r2SCAN+rVV10 gives Ge50Si11S39 glass (remark: a learned potential made the glass) a vibrational entropy (300 K) of 3.72 k_B per atom and an E_ZPE of 40.8 meV/atom. r2SCAN+rVV10 gives 47.2Ta2O5-15.4Bi2O3-26TiO2-11.4HfO2 glass (mol%) (remark: a learned potential made the glass) a vibrational entropy (300 K) of 2.56 k_B per atom and an E_ZPE of 68.4 meV/atom. r2SCAN+rVV10 predicts that Sb25As23Ge12Se40 glass (remark: a learned potential made the glass) has a vibrational entropy (300 K) of 5.04 k_B per atom and an E_ZPE of 25.1 meV/atom. r2SCAN+rVV10 gives 49.6Ta2O5-18.5Lu2O3-31.9SiO2 glass (mol%) (remark: a learned potential made the glass) a vibrational entropy (300 K) of 2.41 k_B per atom and an E_ZPE of 75.4 meV/atom. r2SCAN+rVV10 predicts that amorphous C66Si34 at 2.610 g/cm³ (remark: a learned potential made the glass) has a vibrational entropy (300 K) of 1.164 k_B per atom and an E_ZPE of 120 meV/atom. r2SCAN+rVV10 predicts that amorphous Ge30Se50Te20 (remark: a learned potential made the glass) has a vibrational entropy (300 K) of 5.03 k_B per atom and an E_ZPE of 26.3 meV/atom. r2SCAN+rVV10 gives Si83N17 glass (ρ = 2.543 g/cm³) (remark: a learned potential made the glass) a vibrational entropy (300 K) of 2.14 k_B per atom and an E_ZPE of 72.6 meV/atom. r2SCAN+rVV10 gives 31.5In2O3-26Ga2O3-42.5ZnO glass (mol%) (remark: a learned potential made the glass) a vibrational entropy (300 K) of 2.62 k_B per atom and an E_ZPE of 63.0 meV/atom. r2SCAN+rVV10 predicts that 74.2TiO2-25.8La2O3 glass (mol%) (remark: a learned potential made the glass) has a vibrational entropy (300 K) of 2.48 k_B per atom and an E_ZPE of 66.2 meV/atom. r2SCAN+rVV10 gives amorphous Si25Te75 (remark: a learned potential made the glass) a vibrational entropy (300 K) of 5.29 k_B per atom and an E_ZPE of 27.2 meV/atom. r2SCAN meta-GGA gives Ni55Hf25Zr20 glass (remark: a learned potential made the glass) a vibrational entropy (300 K) of 4.40 k_B per atom and an E_ZPE of 27.8 meV/atom. r2SCAN+rVV10 gives amorphous Hf69Sc31 oxynitride with 23% N (remark: a learned potential made the glass) a vibrational entropy (300 K) of 2.39 k_B per atom and an E_ZPE of 67.7 meV/atom.